DFT-PBE run on LaAlO3 (P3m1) finished: unit-cell volume = 192.8 Å³, number of formula units Z = 3, volume per atom = 12.85 Å³
DFT-r2SCAN run on V5Ru2 (C2/m) finished: unit-cell volume = 184.4 Å³, number of formula units Z = 2, volume per atom = 13.17 Å³
DFT-r2SCAN run on CuNiAlBr6 (R3) finished: unit-cell volume (hexagonal axes) = 694.4 Å³, number of atoms in the cell = 27
DFT-r2SCAN run on Mg2CdZnSe4 (Pm) finished: unit-cell volume = 208.0 Å³, number of formula units Z = 1
Stillinger-Weber (force field) run on Hg2Cd2SeSTe2 (Pmm2) finished: unit-cell volume = 478.3 Å³, number of formula units Z = 2
DFT (LDA) run on Ti3ReNi2 (P4/mmm) finished: unit-cell volume (Z = 1) = 80.10 Å³
WC run on BaGa (C2/m) finished: unit-cell volume = 291.4 Å³, number of formula units Z = 4
DFT-PBEsol run on PdFe8 (I4/mmm) finished: unit-cell volume = 209.3 Å³, number of formula units Z = 2